Computed values

[PBE] In1 Y2 [P6₃/mmc, no. 194]: conventional cell volume (Z = 2) = 170.2 Å³, volume per atom = 28.37 Å³
[PBEsol] WMo [Cmmm]: cell volume = 62.04 Å³, number of formula units Z = 2
[SevenNet-0 (machine-learned potential)] Cd1 O4 Zn3 [Imm2, no. 44]: unit cell volume = 207.6 Å³, number of formula units Z = 2
[r²SCAN+rVV10] Y3LuNi4Sb4 [P-43m]: cell volume = 247.7 Å³, number of atoms in the cell = 12, volume per atom = 20.64 Å³
[SevenNet-l3i5 (machine-learned potential)] Nb5Te4 [I4/m]: unit cell volume (Z = 2) = 402.5 Å³
[PET-OMat-S (machine-learned potential)] LaNi2B2C [I4/mmm]: cell volume V (12 atoms) = 140.5 Å³
[PBEsol] Ag1 Ge2 Pt1 Sr1 [I4̄m2, no. 119]: unit cell volume (10 atoms) = 201.0 Å³, volume per atom = 20.10 Å³
[PET-MAD-S 1.6+D3(BJ) (machine-learned potential)] Mg1 S1 [P4₂/mnm, no. 136]: volume of the conventional unit cell (8 atoms) = 186.5 Å³
[PBE+U] Ba1 F10 Lu2 Mn1 [I4/mmm, no. 139]: unit cell volume = 738.6 Å³, number of atoms in the cell = 56
[r²SCAN+rVV10] Al2 Hg3 Li2 Mg2 S9 [P1, no. 1]: volume of the unit cell = 396.7 Å³, number of formula units Z = 1
[BEEF-vdW] Ho1 Ir1 [Pm3̄m, no. 221]: unit-cell volume = 40.02 Å³, number of formula units Z = 1, volume per atom = 20.01 Å³
[PBE] Fe9 Nb2 V1 [P6₃mc, no. 186]: volume of the conventional unit cell = 301.0 Å³, number of atoms in the cell = 24